Simulation summary

tetragonal CaLaPrZn (I4/mmm, no. 139) by DFT-HSE06 → unit cell volume 542.2 Å³, number of formula units Z 4
orthorhombic dibismuth tritelluride (Bi2Te3) (Pnma, no. 62) by r²SCAN+rVV10 → unit cell volume (Z = 4) 702.0 Å³
tetragonal ytterbium vanadate (YbVO4) (P4/nbm, no. 125) by DFT-r2SCAN → unit cell volume 135.1 Å³, number of atoms in the cell 12
Sr3Al2P4 (C2/c) by r²SCAN+rVV10 → cell volume V 888.1 Å³, number of formula units Z 4
monoclinic Ba6Te2S3Se (C2, no. 5) by PET-OMat-S (machine-learned potential) → unit cell volume 907.4 Å³, number of atoms in the cell 24
monoclinic niobium(IV) oxide (NbO2) (C2/m, no. 12) by DFT-HSE06 → volume of the conventional unit cell 321.8 Å³, number of atoms in the cell 24
In3PAsBi (Pm) by DFT-PBE → unit-cell volume (12 atoms) 380.6 Å³, volume per atom 31.72 Å³
rhombohedral LiRhSe2 (R3m, no. 160) by PET-MAD-S 1.6+D3(BJ) (machine-learned potential) → volume of the conventional unit cell (hexagonal axes) 230.9 Å³, number of formula units Z 3
cubic ZnCo2S4 (Fd-3m, no. 227) by MACE-MPA-0 (machine-learned potential) → volume of the conventional unit cell (56 atoms) 898.3 Å³
tetragonal indium monoantimonide (InSb) (I41/amd, no. 141) by vdW-DF-cx → unit cell volume 221.0 Å³, number of formula units Z 4
cubic CaCdSi (F-43m, no. 216) by DFT-r2SCAN → volume of the unit cell (Z = 4) 297.1 Å³
rhombohedral Ga7AlP8 (R3m, no. 160) by DFT-r2SCAN → cell volume V (hexagonal axes) 974.1 Å³, number of formula units Z 3
Li2Co2(SO4)3 (P1) by r²SCAN+U → volume of the unit cell (19 atoms) 247.6 Å³, volume per atom 13.03 Å³
tetragonal Hf4CN (I41md, no. 109) by DFT-PBEsol → cell volume (Z = 4) 372.5 Å³
hexagonal Sr3PdAl3Ge2 (P-62m, no. 189) by DFT-r2SCAN → unit-cell volume (Z = 1) 207.6 Å³
monoclinic Ru2CuCo2 (Cm, no. 8) by DFT-PBEsol → conventional cell volume (Z = 2) 119.0 Å³